We ran DFT-HSE06 on orthorhombic Cu1 Ni1 Sn1 [No. 74] (4.5 GPa) and found that its computed band gap is 0.00 eV. We ran DFT (LDA) on rhombohedral In1 O4 Sc1 Zn1 [No. 160] and found that its hole mass (harmonic mean over directions) is 1.953 m_e.